Calculated properties

We ran r2SCAN+rVV10 on In2USe3 [C2/m] and found that its U atomic magnetic moment μ(U) is 2.07 μ_B.
When Ba2InReO6 [Fm-3m] is calculated with r2SCAN, the Re atomic magnetic moment μ(Re) is 0.94 μ_B and the O atomic magnetic moment μ(O) is 0.05 μ_B.